CaF in P4/nmm was studied in r2SCAN+rVV10, where its average volume per atom equals 21.4 A^3/atom.
FeZrF6 in R-3 was studied in r2SCAN, where its bulk modulus K equals 8 GPa.
Ir2Ni2Cr in Immm, No. 71 was studied in r2SCAN, where its Cr 3d projected DOS at the Fermi level (states/eV per Cr atom) equals 0.78, its Ni 3d projected DOS at the Fermi level (states/eV per Ni atom) equals 1.35 and its Ir 5d projected DOS at the Fermi level (states/eV per Ir atom) equals 1.01.
Within r2SCAN, ZnRhNiLa in R3m, No. 160 is found to have an abs(C_Q) for Zn of 26.2 MHz and a maximum zinc nuclear quadrupole resonance (NQR) frequency of 7.85 MHz.
Within r2SCAN + SOC, La2Ni5C3 in P4/mbm (remark: The undoped crystal's own electrons and holes change the coefficient by 10 μV/K or more up to 10²¹ per cm³ at 300 K, up to 10²¹ at 600 K and up to 10²¹ at 900 K, and the second set's often at heavier doping and lower temperature too. Those values hang on the overlap, and on giving electrons and holes the same relaxation time. r2SCAN can close a real gap) is found to have an undoped Seebeck coefficient at room temperature of 45 μV/K, an undoped Seebeck coefficient at 600 K of 39 μV/K and an undoped Seebeck coefficient at 900 K of 21 μV/K.
Within r2SCAN, Al2PtNi in P4/mmm, No. 123 is found to have a lightness (L*) of 71, a CIELAB red-green coordinate a* of -3, a CIE b* of -3 and a CIELAB chroma of 5.
Within r2SCAN+rVV10, YLaSbAs in R3m, No. 160 is found to have an elastic constant C11 of 119 GPa, an elastic constant C12 of 35.4 GPa, an elastic constant C13 of 49.4 GPa, an elastic constant C33 of 110 GPa, an elastic constant C44 of 57.4 GPa and an elastic constant C14 of 18.9 GPa.
Within r2SCAN+rVV10, AgRb2Br2Cl2 in Pmm2, No. 25 is found to have a computed band-gap energy of 0.56 eV.
LiZrPtGa in F-43m was studied in HSE06, where its formation energy per atom equals -0.99 eV atom⁻¹.
Within r2SCAN, InCuF6 in R-3, No. 148 (T = 600 K) is found to have a third-order force as a percentage of the second-order force for classical thermal displacements of 29, a % of heat-carrying phonon scattering from 4ph processes of 16 and a percentage contribution of tunneling to thermal conductivity of 12.
Experiment gives La2O3 (P-3m1) a = 3.945, c = 6.151 Å (hexagonal). A-La2O3 was studied in revTPSS, where its lattice parameter a equals 3.939 Å and its lattice constant c equals 6.064 Å.
Within r2SCAN, Sr8AuGa2 in C2/m is found to have a B/G of 1.74, a compressional wave velocity of 2.91 km/s, a transverse elastic wave velocity v_t of 1.66 km/s, an average sound speed v_avg of 1.84 km/s, a Debye characteristic temperature of 163 K and a minimum lattice thermal conductivity κ_min of 0.31 W/(m K).